1. tetragonal CaNi4AsP2 in P4/mmm, #123: DFT (r2SCAN) cell volume V 110.3 Å³, number of atoms in the cell 8
2. HfZr3Pd8 in Immm: PET-OMAD-S (machine-learned potential) cell volume V 400.3 Å³, number of atoms in the cell 24
3. RhNi2Al3 in P4/mmm: DFT (r2SCAN) cell volume V 73.59 Å³, number of formula units Z 1
4. orthorhombic LuMoN3 in Ama2, #40: DFT-LDA cell volume V 267.2 Å³, number of atoms in the cell 20
5. tetragonal Zn2TiSe4 in I-42m, #121: MS1 cell volume V (14 atoms) 356.2 Å³, volume per atom 25.44 Å³
6. Ca7Zr4NbO16 in Cm: DFT (r2SCAN) cell volume V 731.9 Å³, number of formula units Z 2, volume per atom 13.07 Å³
7. cubic Ba2RuTaO6 in Fm-3m, #225: DFT (PBEsol) cell volume V (40 atoms) 521.6 Å³
8. tetragonal Ag2InBSe4 in I-4, #82: r2SCANh cell volume V (16 atoms) 374.4 Å³
9. orthorhombic Ti3Ir2CuGa2Al in Amm2, #38: HISS cell volume V 261.6 Å³, number of atoms in the cell 18
10. tetragonal BeAg2SnTe4 in I-42m, #121: DFT (PBEsol) cell volume V (Z = 2) 469.8 Å³
11. tetragonal SrY3Mg4 in P4/mmm, #123: hybrid DFT (HSE06) cell volume V 238.2 Å³, number of atoms in the cell 8
12. monoclinic Ge3SiO8 in C2/m, #12: SevenNet-l3i5+D3(BJ) (machine-learned potential) cell volume V 218.1 Å³, number of formula units Z 2
13. tetragonal Ta2PtNiCu2Al2 in P-4m2, #115: SG4 cell volume V 112.7 Å³, number of atoms in the cell 8, volume per atom 14.08 Å³
14. trigonal Sr3Mg2Cu2As4 in P-3m1, #164: DFT (PBEsol) cell volume V 251.2 Å³, number of formula units Z 1
15. double perovskite barium magnesium tungstate: DFT (PBEsol) cell volume V (40 atoms) 525.9 Å³
16. hexagonal YZnGa in P6_3/mmc, #194: DFT (r2SCAN) cell volume V (Z = 2) 120.6 Å³, volume per atom 20.10 Å³